AgInC4N4 [#215] by PBEsol → conventional cell volume (Z = 1) 253.7 Å³
Pb6MgSe7 [#166] by MACE-MPA-0 (machine-learned potential) → conventional cell volume (hexagonal axes, 42 atoms) 1210 Å³